Computed values

crystal & symmetry & case & functional & remark & result \\
\hline
NaPaAs$_{2}$ & R$\bar{3}$m, #166 & - & r²SCAN+rVV10 & - & NN Pa–As separation 2.84 angstrom; NN Na–As separation 3.08 angstrom \\
Ra$_{2}$NiWO$_{6}$ & Fm$\bar{3}$m, #225 & - & r²SCAN+U & - & distance to the convex hull 2 meV/atom; ρ$_{calc}$ 9.49 g/cc \\
Cu$_{5}$Ge & R32, #155 & under biaxial strain of +1.6% in the (0001) plane & PBEsol & - & lowest zone-center optical phonon frequency (negative if imaginary) 111.3 1/cm \\
stannite Cu$_{2}$HgSnS$_{4}$ & - & under biaxial strain of +0.75% in the (001) plane & MACE-MPA-0 (machine-learned potential) & - & lowest zone-center optical phonon frequency (negative if imaginary) 45.57 1/cm \\
Ni$_{5}$O$_{8}$ & C2/m, #12 & - & HSE06 & not the ground state & calculated band-gap energy 1.63 eV \\
CaBi$_{2}$TeO$_{8}$ & Cmmm, #65 & - & r2SCAN & - & Fermi-level density of states 0.13 per eV per atom \\
NbMo$_{14}$Cr & P4/mmm, #123 & - & r2SCAN & - & zz component of the Nb electric-field-gradient tensor in its principal axis system -0.39 ×10²¹ V/m²; quadrupole asymmetry parameter for niobium 0.00; Nb quadrupolar coupling magnitude 3.05 MHz; frequency of the uppermost Nb NQR line 0.508 MHz \\
ZrAgInGa & Pmmm, #47 & - & r2SCAN & - & orbital-resolved DOS at E$_{F}$ for Zr 4d (eV⁻¹ per Zr atom) 0.78; orbital-resolved DOS at E$_{F}$ for Ag 4d (eV⁻¹ per Ag atom) 0.057; orbital-resolved DOS at E$_{F}$ for In 5s (eV⁻¹ per In atom) 0.019; orbital-resolved DOS at E$_{F}$ for In 5p (eV⁻¹ per In atom) 0.18; orbital-resolved DOS at E$_{F}$ for Ga 4s (eV⁻¹ per Ga atom) 0.016; orbital-resolved DOS at E$_{F}$ for Ga 4p (eV⁻¹ per Ga atom) 0.13 \\
GaRhSe$_{3}$ & P2$_{1}$/m, #11 & - & r²SCAN+rVV10 & - & hole mass 2° off [101] 0.70 m₀; hole effective mass along the b axis 1.2 m₀; m$_{h}$ at 25° to [100] 3.3 m₀ \\
CoTcO$_{5}$ & C2/c, #15 & - & r²SCAN+U & - & c-axis hole effective mass 0.46 m₀; hole effective mass along the b axis 1.6 m₀; effective mass of holes normal to the (100) plane 3.9 m₀ \\
Na$_{3}$ZrV$_{2}$S$_{6}$ & C2/m, #12 & - & r²SCAN+SOC & - & MAE/V 0.096 MJ/m³; magnetic anisotropy ΔE 0.068 meV per magnetic atom \\
Ca$_{4}$Ga$_{2}$N & I4$_{1}$/amd, #141 & - & r2SCAN & - & Bader partial charge averaged over Ca sites 1.32 e; Bader partial charge averaged over Ga sites -1.61 e; Bader partial charge averaged over N sites -2.06 e \\